* Td-WSe2 (Pmn21): r2SCAN+D3(BJ)-ATM energy relative to the trigonal prismatic (2H) structure 92.35 meV/atom